Simulation summary

When Li migration by the interstitial mechanism in LiSc3Br8 (R-3m) (path: the easiest that leads in all three directions) is calculated with r²SCAN+rVV10 on a learned potential's paths, the migration barrier Em for 3D percolation is 0.59 eV.
When hydrogen vacancy (V_H) diffusion in LiBr·H₂O (Cmcm) (ion charge: 1, path: the easiest that leads in all three directions) is calculated with r²SCAN on a learned potential's paths, the migration barrier Em for 3D percolation is 0.96 eV.